AgCuAl2O4 (silver copper aluminum oxide) [P-6m2]; r2SCAN meta-GGA; largest linear electro-optic coefficient 0.17 pm/V; max. electro-optic FOM (n³r) 2.20 pm/V; largest n³r divided by the dielectric constant along the field 0.21 pm/V